Calculated properties

| Compound | Symmetry | System | Method | Remark | Result |
|---|---|---|---|---|---|
| Mg$_{5}$Pd$_{6}$Ga | Immm | - | r2SCAN | - | Pd–Ga nearest-neighbor distance 2.64 Å; Mg–Pd nearest-neighbor distance 2.69 Å |
| sphalerite-type CdTe | - | complex of arsenic incorporated on the tellurium sublattice and arsenic incorporated on the tellurium sublattice | HSE06 | a lower state of As_Te–As_Te(-1) may be missing | association energy ((As$_{Te}$-As$_{Te}$) (q = -1) formed from As$_{Te}$ (q = -1) + As$_{Te}$ (q = 0), energy released on pairing) 0.12 eV |
| Fe$_{3}$Cr$_{2}$P$_{6}$TeO$_{24}$ | R3 | - | r2SCAN+U | - | E$_{f}$ -2.15 eV/atom |
| CsNa$_{2}$Bi | Pmmn | -1.5% uniaxial strain along [010] | PBEsol | - | lowest zone-center optical phonon frequency (negative if imaginary) 38.08 1/cm |
| FeN3O3Br | P63mc | - | MGGAC | doubtful | electron band mass 8.06 m_e |
| C$_{9}$H$_{18}$O$_{5}$ | P2$_{1}$ | - | r2SCAN+rVV10 | - | energy above the convex hull 150 meV/atom; energy of cohesion 4.36 eV/atom; ρ 1.50 g/cm^3 |
| CuAg14Ge | Amm2 | - | r2SCAN | - | V/N 16.9 Å3/atom |
| WMoS4 | P-6m2 | carriers: holes | PBEsol, with HSE06's band energies | - | mobility of holes along the most favourable axis, computed using full matrix elements 670 cm²/Vs; mobility of holes parallel to the basal plane 670 cm²/Vs; hole mobility μ$_{h}$ along the tetragonal, trigonal or hexagonal c axis 310 cm²/Vs; μ(m*$_{DOS}$/m$_{0}$)^(3/2) for holes 260 cm²/Vs; momentum scattering time of holes 190 fs; magnitude of the Seebeck coefficient at a hole concentration of 10¹⁸ cm⁻³ in that model 380 μV K⁻¹ |
| K$_{2}$CaCl$_{4}$ | C2/m | +2% biaxial strain in the (010) plane | PBEsol | - | energy relative to the unstrained structure 2.555 meV/atom; direction-averaged in-plane stress σ$_{ip}$ (positive for tension) 0.702 GPa |
| BeSiAsP | Cc | neutral vacancy on the beryllium sublattice, Be-rich | r2SCAN | - | unrelaxed formation energy E$_{f}$ 3.39 eV |
| orthorhombic CrB | - | - | PET-OMAD-S (machine-learned potential) | without LO-TO splitting | maximum zone-center phonon frequency (no LO-TO splitting) 823 1/cm |
| Co$_{2}$InSnO$_{6}$ | R3 | at 600 K | r2SCAN+U | - | κ$_{ph}$ ∥ a 6.2 W/m-K; κ$_{L}$,b 6.2 W/m-K; lattice thermal conductivity along [001] 5.7 W/m-K |
| K$_{2}$Na$_{2}$IrO$_{4}$ | P2$_{1}$/c | - | r2SCAN | - | energy above the convex hull 0.0 meV/atom; energy of cohesion 3.92 eV/atom; ρ 4.43 g/cm^3; spin-orbit-corrected formation energy per atom -1.437 eV/atom |
| Tl$_{3}$BiCl$_{6}$ | P4$_{2}$/m | hole carriers | r2SCAN + SOC | - | maximum PF/τ at 300 K 8.4 ×10¹⁰ W/(m K² s); maximum PF/τ at 600 K 16 ×10¹⁰ W/(m K² s); maximum PF/τ at 900 K 19 ×10¹⁰ W/(m K² s) |
| V$_{2}$Sn$_{3}$S$_{7}$Se$_{3}$ | P3m1 | - | LDA | doubtful: it includes the strain energy of another functional's geometry | E$_{f}$ -0.53 eV/atom |
| HfSe2 | P-3m1 | interstitial H | r2SCAN+rVV10, against HSE06's band edges | - | min(E$_{T}$ − E$_{V}$, E$_{C}$ − E$_{T}$) for the deepest defect level 0.35 eV; donor CTL below the CB minimum 0.35 eV; acceptor level position above E$_{v}$ 0.81 eV; formation energy of H_i⁺ at the VBM 0.88 eV |
| CdNiOS | P4/nmm | - | v2-sregTM | - | near-Fermi-level density of states (DOS, window half-width ≈ 0.2 eV) 0.539 states/eV per atom |
| Mg$_{2}$Pd$_{4}$Ga$_{3}$ | C2/m | (113) slab, outermost layer Mg$_{2}$Pd$_{4}$Ga$_{3}$, subsurface Mg$_{2}$Pd$_{4}$Ga$_{3}$ | r2SCAN | - | work function Φ 4.38 eV |
| Sc$_{3}$Mg$_{3}$PtSi$_{2}$ | P-62m | - | r2SCAN | - | shear modulus of elasticity 58.4 GPa; Young's modulus 144 GPa; Poisson ratio 0.23; ρ 4.48 g/cm^3; bulk modulus under hydrostatic loading 89.2 GPa; universal anisotropy index A^U 0.41 |
| Ba$_{3}$V$_{4}$O$_{13}$ | C2/c | - | G0W0@r2SCAN | - | one-shot GW band gap 5.47 eV |
| La4Ce7O20 | P-1 | - | r2SCAN | - | E$_{f}$ -3.71 eV/atom |
| GaAl$_{3}$Sb$_{4}$ | Pmm2 | - | vdW-DF2 | - | V/N 32.3 Å3/atom |
| Co$_{2}$PtCu$_{8}$ | C2/m | - | PBEsol+SOC | - | near-Fermi-level density of states (DOS, window half-width ≈ 0.4 eV) 0.720 states/eV per atom; largest single-site spin moment (m$_{max}$) 1.595 Bohr magnetons; largest magnitude of the atomic orbital moment μ$_{L}$ 0.138 Bohr magnetons |
| RbCeHg2I8 | P-1 | - | r2SCAN+U | - | electric field gradient (EFG) V$_{zz}$ at rubidium nuclei -3.49 ×10²¹ V/m²; η of the EFG at Rb 0.21; Rb quadrupolar coupling constant C$_{Q}$ (absolute value) 11.3 MHz; frequency of the uppermost Rb NQR line 5.67 MHz |